DFT results

## Si5C7 (Cm)
DFT (r2SCAN) results
cell volume (Z = 2): 252.0 Å³
volume per atom: 10.50 Å³